AM05 predicts that VRuIr6 in P4/mmm, #123 has a density of states within about 0.2 eV of the Fermi energy of 0.859 states/eV per atom.
r2SCAN gives CaCuNpSe3 in Cmcm, #63 a μ0M of 0.32 T.
r2SCAN gives KSi3As3(010) surface in Pbam, #55 a surface ionisation energy of 4.11 eV.
r2SCAN+U predicts that MgHgNiF6 in P-31c, #163 has a hole eff. mass (ab plane) of 11 m_0 and an effective hole mass along the crystallographic c axis of 5.3 m_0.